Calculations on the dilute limit of P doping in ZrSi2-type hafnium digermanide with r2SCAN meta-GGA (remark: it replaces Ge; with a chemical potential of -0.06 eV for the replaced atom) yield a heat of solution from its element of -0.17 eV. With r2SCAN meta-GGA, we obtain for Pt1 Rh1 Sb4 (P2_1/c, monoclinic) an electrons per atom (filled shells, Sb 5p) of 3.2 and a band centre from the Fermi level (filled shells, Sb 5p) of -2.96 eV. Calculations on Hf3 In4 Ti2 (C2/m, monoclinic) with r2SCAN meta-GGA yield a bulk modulus of 103 GPa. With r2SCAN meta-GGA, we obtain for Cd2 Nb1 O6 Sc1 (P2_1/c, monoclinic) a field gradient Vzz (Cd) of -6.30 ×10²¹ V/m², a field gradient's asymmetry (Cd) of 0.09, a field gradient Vzz (Sc) of 1.26 ×10²¹ V/m², a field gradient's asymmetry (Sc) of 0.43, a quadrupole coupling size (Sc) of 6.71 MHz and a highest NQR line (Sc) of 1.41 MHz. Calculations on Ce1 Mg1 Pt1 (P-62m, hexagonal) with r2SCAN meta-GGA yield a colour CIELAB (L*) of 79, a colour CIELAB (b*) of 9 and a colour CIELAB (C*) of 9. With DFT-LDA, we obtain for HfZrB2 (P4/mmm) a theoretical band gap of 0.00 eV. With GW (G₀W₀@r2SCAN), we obtain for Au2 Ca1 O4 (I4_1/a, tetragonal) a theoretical band gap of 3.40 eV. With r2SCAN+rVV10 with HSE06 band edges, we obtain for Sn on As's site in InAsSe3 (C2/m) (remark: further charges may be stable) a zero phonon line (electron capture at charge 0) of 0.49 eV, a relaxation energy (electron capture at charge 0) of 0.45 eV, a mean phonon energy (electron capture at charge 0) of 17 meV, a lower bound on the Huang Rhys factor (electron capture at charge 0) of 26.4 and a classical barrier to nonradiative capture (electron capture at charge 0) of 0.00 eV. Calculations on Ba2 F6 Mn1 (P-3m1, trigonal) with GW (G₀W₀@r2SCAN) yield a theoretical band gap of 7.89 eV. With HSE06 hybrid DFT, we obtain for the (101) face of H6 Li3 Rh1 (Pnma, orthorhombic) (terminated by H (out of LiH) over Li, Li (out of LiH) and 2 H, from the bulk band edges) a surface electron affinity of 2.41 eV. Calculations on Ag2PdCr2O6 (C2/m) with r2SCAN+U yield a distance to the next valence band of its spin of 0.26 eV. Calculations on the (010) face of Nb1 Si1 (Cmcm, orthorhombic) (terminated by Nb over Si) with r2SCAN meta-GGA yield a work function of 4.30 eV. With r2SCAN+rVV10, we obtain for Ag1 Cs2 Mn1 S4 (Fddd, orthorhombic) an energy above hull of 76 meV/atom, a cohesive energy of 3.45 eV/atom and a density of 3.95 g/cm³. Calculations on the (11-1) surface of LiPrSi2O6 (C2/c) with r2SCAN meta-GGA yield a surface energy of 0.89 J/m2. With DFT (PBEsol), we obtain for I6 Mg1 Rb1 Sb1 (P312, trigonal) (remark: doubtful) a hole mass (harmonic mean over directions) of 3.271 m_e. Calculations on I2 Se1 Sn3 Te1 (Cm, monoclinic) with OFR2 yield a volume of 34.9 Å³/atom. With r2SCAN meta-GGA, we obtain for Au3 Cu3 Ga1 (P6_3/m, hexagonal) a states at Fermi level with spin-orbit coupling of 0.27 per eV per atom. With r2SCAN+U+rVV10, we obtain for O4 Sb1 Se1 V1 (P2_1, monoclinic) a theoretical band gap of 0.00 eV. Calculations on Ga2 In1 N3 (Cmc2_1, orthorhombic) with r2SCAN meta-GGA yield a mean on site force constant (In) of 248 N/m, a mean on site force constant (Ga) of 290 N/m and a mean on site force constant (N) of 277 N/m. Calculations on Ca3La3(BO3)5 (P63mc) with r2SCAN shifted to the HSE06 gap yield an onset of direct absorption at 1 per μm of 6.67 eV, a theoretical onset above band gap of 0.13 eV, an onset of direct absorption at 10 per μm of 7.04 eV, a direct absorption at 589 nm of 0.00 per μm and an efficiency of an ideal solar cell 0.5 μm thick by direct absorption of 0.0 %. With r2SCAN+rVV10, we obtain for Ba3 S6 Tl1 U1 (R-3c, rhombohedral) (temperature: 600 K) a lattice thermal conductivity of 0.62 W/(m K), an isotopically pure lattice thermal conductivity of 0.62 W/(m K), a lattice thermal conductivity in 100 nm grains of 0.55 W/(m K), a lattice thermal diffusivity of 0.44 mm²/s, an isochoric heat capacity of 1.41 MJ/(m³ K) and a heat capacity weighted anharmonic linewidth percent of frequency of 6.8. With r2SCAN meta-GGA, we obtain for Ba1 Mg11 Zn1 (C2/m, monoclinic) a states at the Fermi level of 0.37 per eV per atom. Calculations on Sn on Ba's site in Ba2TiSnO6 (Fm-3m) with r2SCAN with HSE06 band edges (remark: further charges may be stable) yield a transition level above valence band (+2/0) of 1.57 eV and a transition level below conduction band (+2/0) of 2.92 eV. With r2SCAN+rVV10, we obtain for C15H10Br2N2O2 (P-1, triclinic) a distance to the next valence band of 0.14 eV.